Computed values

crystal, symmetry, measured, method, result
LiBiCu2O4, P4/mmm, -, r2SCAN+rVV10, density 7.45 g/cm3; E_coh 4.05 eV/atom
Al2SiO2N2, R3m, "Al2SiO2N2 (β, P63/m): density 3.045 g/cm³ (calculated from lattice parameters)", r2SCAN, density 3.85 g/cm3; formation energy with respect to competing phases 133 meV atom⁻¹; E_coh 6.05 eV/atom
BiInSe, R-3m, -, r2SCAN+rVV10, density 6.82 g/cm3; E_coh 3.02 eV/atom; DOS at E_F 0.05 per eV per atom
Cs3AcI6, R-3c, -, PBE, density 3.81 g/cm3; formation energy with respect to competing phases -23 meV atom⁻¹; E_coh 2.97 eV/atom
NaGaOSe, P63/m, -, r2SCAN, density 2.94 g/cm3; formation energy with respect to competing phases 3 meV atom⁻¹; E_coh 3.86 eV/atom
PdTe5Se3, P3m1, -, r2SCAN+rVV10, density 6.67 g/cm3; formation energy with respect to competing phases 30 meV atom⁻¹; E_coh 2.88 eV/atom; DOS at E_F 0.04 per eV per atom
Mo2O3(PO4)2, C2/m, -, r2SCAN+U, density 3.63 g/cm3; formation energy with respect to competing phases 11 meV atom⁻¹
zirconium dichloride, Fm-3m, -, r2SCAN, "density 4.250 g/cm3; mean NN distance 2.740 Å; unit-cell parameter a 6.328 Å; ⟨d_NN⟩ (Cl site, 6-fold coordination) 2.881 Å"